{"compound": "K2Na2OSe", "space_group": "P4mm", "system": "+1.6% biaxial strain in the (100) plane", "method": "HSE06", "computed band gap Eg [eV]": 2.65}